Hf$_2$MnPd in #225 by DFT-r2SCAN -> convex hull distance ΔE$_{hull}$ 174 meV atom⁻¹, atomisation energy per atom 5.27 eV/atom, DOS at the Fermi level 0.93 per eV per atom, Sommerfeld constant without mass enhancement 8.76 mJ/(mol K²), density ρ 12.82 g cm⁻³, ΔE$_f$ with SOC -0.270 eV/atom
Eu4Ge4O11 in Cmm2 by DFT-r2SCAN -> convex hull distance ΔE$_{hull}$ 149 meV atom⁻¹, atomisation energy per atom 5.27 eV/atom, DOS at the Fermi level 0.97 per eV per atom, Sommerfeld constant without mass enhancement 43.5 mJ/(mol K²), density ρ 7.77 g cm⁻³
Hf3Zr3CuSb2 in P-62m by DFT-r2SCAN -> convex hull distance ΔE$_{hull}$ 96 meV atom⁻¹, atomisation energy per atom 5.49 eV/atom, DOS at the Fermi level 0.83 per eV per atom, Sommerfeld constant without mass enhancement 17.55 mJ/(mol K²), density ρ 9.71 g cm⁻³, ΔE$_f$ with SOC -0.471 eV/atom
Sc$_3$Ru$_2$ in #123 by DFT-r2SCAN -> convex hull distance ΔE$_{hull}$ 80 meV atom⁻¹, atomisation energy per atom 5.42 eV/atom, DOS at the Fermi level 0.69 per eV per atom, Sommerfeld constant without mass enhancement 8.10 mJ/(mol K²), density ρ 6.17 g cm⁻³
Mo2GaC in R3m by DFT-r2SCAN -> convex hull distance ΔE$_{hull}$ 50 meV atom⁻¹, atomisation energy per atom 5.55 eV/atom, DOS at the Fermi level 0.45 per eV per atom, Sommerfeld constant without mass enhancement 4.24 mJ/(mol K²), density ρ 8.64 g cm⁻³; vs measured: Mo2GaC (P63/mmc): density 8.79 g/cm³ (theoretical density from lattice parameters)
La2MnIr3Ge4 in P-4m2 by DFT-r2SCAN -> convex hull distance ΔE$_{hull}$ 30 meV atom⁻¹, atomisation energy per atom 5.59 eV/atom, DOS at the Fermi level 0.56 per eV per atom, Sommerfeld constant without mass enhancement 13.1 mJ/(mol K²), density ρ 10.49 g cm⁻³, ΔE$_f$ with SOC -0.787 eV/atom
NbNi14In in P4/mmm by DFT-r2SCAN -> convex hull distance ΔE$_{hull}$ 60 meV atom⁻¹, atomisation energy per atom 4.66 eV/atom, DOS at the Fermi level 0.96 per eV per atom, Sommerfeld constant without mass enhancement 36.2 mJ/(mol K²), density ρ 9.34 g cm⁻³
Sr$_3$Ag$_4$Au$_2$ in #12 by DFT-r2SCAN -> convex hull distance ΔE$_{hull}$ 14 meV atom⁻¹, atomisation energy per atom 3.10 eV/atom, DOS at the Fermi level 0.34 per eV per atom, Sommerfeld constant without mass enhancement 7.11 mJ/(mol K²), density ρ 7.71 g cm⁻³, ΔE$_f$ with SOC -0.463 eV/atom
YAg$_5$ in #216 by DFT-r2SCAN -> convex hull distance ΔE$_{hull}$ 30 meV atom⁻¹, atomisation energy per atom 3.23 eV/atom, DOS at the Fermi level 0.55 per eV per atom, Sommerfeld constant without mass enhancement 7.74 mJ/(mol K²), density ρ 8.94 g cm⁻³
Pu2I5 in C2/c by r2SCAN+U -> convex hull distance ΔE$_{hull}$ 29 meV atom⁻¹, DOS at the Fermi level 1.15 per eV per atom, Sommerfeld constant without mass enhancement 18.90 mJ/(mol K²), density ρ 6.85 g cm⁻³, D(E$_F$) with spin-orbit interaction 1.21 per eV per atom
TiFe$_2$Ni$_9$ in #123 by DFT-r2SCAN -> convex hull distance ΔE$_{hull}$ 22 meV atom⁻¹, atomisation energy per atom 4.88 eV/atom, DOS at the Fermi level 0.61 per eV per atom, Sommerfeld constant without mass enhancement 17.3 mJ/(mol K²), density ρ 8.62 g cm⁻³
Ti$_2$NbGa in #63 by DFT-r2SCAN -> convex hull distance ΔE$_{hull}$ 0.0 meV atom⁻¹, atomisation energy per atom 5.02 eV/atom, DOS at the Fermi level 0.78 per eV per atom, Sommerfeld constant without mass enhancement 7.32 mJ/(mol K²), density ρ 6.55 g cm⁻³
Ca$_3$Cu$_7$Zn$_2$ in #166 by DFT-r2SCAN -> convex hull distance ΔE$_{hull}$ 22 meV atom⁻¹, atomisation energy per atom 3.18 eV/atom, DOS at the Fermi level 0.51 per eV per atom, Sommerfeld constant without mass enhancement 14.5 mJ/(mol K²), density ρ 5.92 g cm⁻³
TaMoAu in #11 by DFT-r2SCAN -> convex hull distance ΔE$_{hull}$ 66 meV atom⁻¹, atomisation energy per atom 5.75 eV/atom, DOS at the Fermi level 0.65 per eV per atom, Sommerfeld constant without mass enhancement 4.59 mJ/(mol K²), density ρ 15.53 g cm⁻³, ΔE$_f$ with SOC -0.104 eV/atom
Ce$_3$Pb$_3$Sn$_4$ in #65 by DFT-r2SCAN -> convex hull distance ΔE$_{hull}$ 5 meV atom⁻¹, atomisation energy per atom 3.94 eV/atom, DOS at the Fermi level 0.56 per eV per atom, Sommerfeld constant without mass enhancement 13.2 mJ/(mol K²), density ρ 8.77 g cm⁻³
Ca$_3$Mg$_2$In in #123 by DFT-r2SCAN -> convex hull distance ΔE$_{hull}$ 45 meV atom⁻¹, atomisation energy per atom 2.27 eV/atom, DOS at the Fermi level 0.59 per eV per atom, Sommerfeld constant without mass enhancement 8.34 mJ/(mol K²), density ρ 2.60 g cm⁻³
HfRh5Ge in P4/mmm by DFT-r2SCAN -> convex hull distance ΔE$_{hull}$ 78 meV atom⁻¹, atomisation energy per atom 5.92 eV/atom, DOS at the Fermi level 0.72 per eV per atom, Sommerfeld constant without mass enhancement 11.83 mJ/(mol K²), density ρ 11.91 g cm⁻³, ΔE$_f$ with SOC -0.568 eV/atom
Hf$_5$TaFe$_6$ in #65 by DFT-r2SCAN -> convex hull distance ΔE$_{hull}$ 73 meV atom⁻¹, atomisation energy per atom 5.77 eV/atom, DOS at the Fermi level 0.34 per eV per atom, Sommerfeld constant without mass enhancement 9.7 mJ/(mol K²), density ρ 12.8 g cm⁻³, ΔE$_f$ with SOC -0.133 eV/atom
Ta3Co8Al in P3m1 by DFT-r2SCAN -> convex hull distance ΔE$_{hull}$ 100 meV atom⁻¹, atomisation energy per atom 5.58 eV/atom, DOS at the Fermi level 1.06 per eV per atom, Sommerfeld constant without mass enhancement 30.0 mJ/(mol K²), density ρ 11.41 g cm⁻³, ΔE$_f$ with SOC -0.138 eV/atom
YRuPdGe$_2$ in #119 by DFT-r2SCAN -> convex hull distance ΔE$_{hull}$ 23 meV atom⁻¹, atomisation energy per atom 5.20 eV/atom, DOS at the Fermi level 0.48 per eV per atom, Sommerfeld constant without mass enhancement 5.60 mJ/(mol K²), density ρ 8.30 g cm⁻³
La$_3$IrIn$_2$ in #65 by DFT-r2SCAN -> convex hull distance ΔE$_{hull}$ 97 meV atom⁻¹, atomisation energy per atom 4.58 eV/atom, DOS at the Fermi level 0.94 per eV per atom, Sommerfeld constant without mass enhancement 13.20 mJ/(mol K²), density ρ 7.55 g cm⁻³, ΔE$_f$ with SOC -0.619 eV/atom
Zr2Cu2SnSiAs2 in P-4m2 by DFT-r2SCAN -> convex hull distance ΔE$_{hull}$ 111 meV atom⁻¹, atomisation energy per atom 4.68 eV/atom, DOS at the Fermi level 0.14 per eV per atom, Sommerfeld constant without mass enhancement 2.56 mJ/(mol K²), density ρ 7.29 g cm⁻³, ΔE$_f$ with SOC -0.580 eV/atom
Y$_{12}$Rh$_6$Bi in #204 by DFT-r2SCAN -> convex hull distance ΔE$_{hull}$ 68 meV atom⁻¹, atomisation energy per atom 5.12 eV/atom, DOS at the Fermi level 0.74 per eV per atom, Sommerfeld constant without mass enhancement 32.9 mJ/(mol K²), density ρ 6.40 g cm⁻³, ΔE$_f$ with SOC -0.674 eV/atom
NiPdZnAl in #99 by DFT-r2SCAN -> convex hull distance ΔE$_{hull}$ 35 meV atom⁻¹, atomisation energy per atom 4.06 eV/atom, DOS at the Fermi level 0.41 per eV per atom, Sommerfeld constant without mass enhancement 3.84 mJ/(mol K²), density ρ 8.31 g cm⁻³